Simulation summary

According to HSE06, SrAl₆Zn₄ [No. 187] has a unit cell volume of 202.0 Å³ and a number of atoms in the cell of 11.
At the HSE06 level, cubic GaV₄S₈ shows a volume of the unit cell (52 atoms) of 955.2 Å³ and a volume per atom of 18.37 Å³.
At the PET-MAD-S 1.6 (machine-learned potential) level, AuInO₂ [No. 166] shows a conventional cell volume (hexagonal axes) of 177.3 Å³ and a number of atoms in the cell of 12.
At the PBEsol level, LaSc₃S₄ [No. 221] shows a unit cell volume of 155.3 Å³ and a number of formula units Z of 1.
According to PBEsol+D4, KAlSbH [No. 160] has a unit-cell volume (hexagonal axes) of 298.9 Å³, a number of formula units Z of 3 and a volume per atom of 24.91 Å³.
According to r²SCAN+rVV10, C₆H₆O₅S [No. 14] has a volume of the conventional unit cell (72 atoms) of 741.6 Å³ and a volume per atom of 10.30 Å³.
According to r²SCAN+rVV10, Sc2SnTe5 [C2/m] has a unit cell volume of 4461 Å³ and a number of atoms in the cell of 144.
According to PBEsol+D3(BJ), In₂PAs [No. 31] has a unit cell volume of 206.8 Å³ and a number of atoms in the cell of 8.
According to r²SCAN+U, Li₂Fe₂MoO₅ [No. 4] has a cell volume of 195.6 Å³ and a number of atoms in the cell of 20.
At the r2SCAN level, Y₁₂O₁₂(CN₂)₄TeSe [No. 164] shows a conventional cell volume (Z = 1) of 571.5 Å³.
At the r2SCAN level, BaCuAsF [No. 129] shows a unit-cell volume of 163.4 Å³ and a number of formula units Z of 2.
According to r²SCAN+rVV10, C₂₄H₂₂N₄O₆ [No. 2] has a cell volume (Z = 1) of 502.3 Å³ and a volume per atom of 8.970 Å³.
At the r2SCAN level, La₄O₄TeS [No. 65] shows a volume of the unit cell of 423.7 Å³, a number of atoms in the cell of 20 and a volume per atom of 21.18 Å³.
According to r²SCAN+rVV10, AgAsSe₃ [No. 5] has a unit cell volume of 544.0 Å³ and a number of atoms in the cell of 20.
At the SCAN+rVV10 level, RuSe₂ [No. 12] shows a volume of the unit cell of 244.3 Å³ and a number of atoms in the cell of 12.
At the PET-OMat-S (machine-learned potential) level, HgCd₂SSe₂ [No. 44] shows a conventional cell volume of 346.9 Å³ and a number of atoms in the cell of 12.